Computed values

Q: What does r²SCAN give for hexagonal Zr5Au3B in No. 193?
A: The reflectance trough wavelength is 410 nm and the R_min at the reflectivity dip is 41 %.

Task: estimate the r²SCAN result for rhombohedral Sc3ZrPd4 in No. 166.
Answer: Fermi-level DOS projected onto Sc 3d orbitals (per eV per Sc atom) 0.78, Fermi-level DOS projected onto Zr 4d orbitals (per eV per Zr atom) 1.31 and Fermi-level DOS projected onto Pd 4d orbitals (per eV per Pd atom) 0.21

Task: estimate the DD-RSH-CAM result for a hydrogen interstitial defect in orthorhombic Ti3GeO8 in No. 21 (remark: further charges may be stable).
Answer: transition level ε(+/0) measured from the VBM 4.00 eV

Q: What does r²SCAN give for orthorhombic WMo2Fe in No. 35?
A: The DOS at the Fermi level is 0.53 per eV per atom.

Q: What does r2SCAN+rVV10 give for tetragonal Fr2YbBr4 in No. 139?
A: The rigidity modulus is 7.0 GPa, the Young's modulus is 18.7 GPa, the Poisson ratio is 0.33, the crystallographic density D_x is 5.40 g/cc, the B is 18.7 GPa and the A^U is 5.2.

Task: estimate the r2SCAN+rVV10 result for rhombohedral K8OI3Cl3 in No. 166.
Answer: n(Cl 3p) per atom summed over filled states 5.8 and occupied Cl 3p band center relative to the valence band maximum -3.48 eV

Q: What does r2SCAN+rVV10 give for a film of face-centered cubic Pt(100) on orthorhombic Ag3Sn(100), fit 3?
A: The work per unit area to separate the interface into two free surfaces is 3.48 J/m^2, the shortest interatomic distance across the interface is 2.57 Å and the work function difference (film minus the substrate) is 1.19 eV.

Task: estimate the r²SCAN result for CaPt2Zn3 in P6/mmm.
Answer: DOS at the Fermi level 0.33 per eV per atom